formula & symmetry & method & result \\
\hline
cadmium chloride (CdCl$_{2}$) & R$\bar{3}$m & DFT-r2SCAN & clamped-ion dielectric permittivity ε(∞) 3.23 \\
half-Heusler ScNiBi & F-43m & PET-OMAD-S (machine-learned potential) & average volume per atom 19.5 A^3/atom \\
F6 I2 Na3 Ta1 & P$\bar{3}$ & r2SCAN+rVV10 & ρ$_{calc}$ 4.12 g/cm^3; decomposition energy (negative if stable) 21 meV atom⁻¹; cohesive energy per atom 4.46 eV atom⁻¹ \\
LaMoSbO6 & P-421m & r2SCAN+rVV10 & ρ$_{calc}$ 5.41 g/cm^3; decomposition energy (negative if stable) 67 meV atom⁻¹; cohesive energy per atom 5.81 eV atom⁻¹ \\